Computed values

PtSc7Br12 (space group R-3)
functional: r2SCAN+rVV10
total spin moment M_spin with spin–orbit coupling (SOC): 1.00 μB per formula unit

cesium lithium plutonium oxide (Cs4LiPu3O12) (space group I4/m, no. 87)
functional: r2SCAN+U
total spin moment M_spin with spin–orbit coupling (SOC): 4.68 μB per formula unit

La-Rh-Bi compound La5Rh2Bi (space group I4/mcm, no. 140)
functional: r²SCAN
total spin moment M_spin with spin–orbit coupling (SOC): 0.77 μB per formula unit